Simulation summary

Sr2CdAs2 (Cmc21), electrons
functional: HSE06 + spin-orbit coupling
(PF/τ)_max (300 K): 1.4 ×10¹⁰ W/(m K² s)
(PF/τ)_max (600 K): 5.4 ×10¹⁰ W/(m K² s)
(PF/τ)_max (900 K): 12 ×10¹⁰ W/(m K² s)

rhombohedral ordered Ba₀.₅Sr₀.₅O (R3̄m, rhombohedral), CB electrons
functional: r2SCAN + spin-orbit coupling
(PF/τ)_max (300 K): 11 ×10¹⁰ W/(m K² s)
(PF/τ)_max (600 K): 30 ×10¹⁰ W/(m K² s)
(PF/τ)_max (900 K): 55 ×10¹⁰ W/(m K² s)